Ti8Co3Cu5 in P4mm by DFT (PBEsol) (remark: another spin order may be lower) → net moment 1.09 μB/formula unit
HfTiCr2N4 in P2/m by LDA (VWN) (remark: another spin order may be lower) → net moment 4.04 μB/formula unit